Formula & Space group & Method & Theoretical Eg (direct) [eV] & Theoretical Eg (with SOC) [eV] \\
\hline
monoclinic Bi₂CuSbO₆ & P2₁/c & DFT (r2SCAN) & 1.88 & 1.44 \\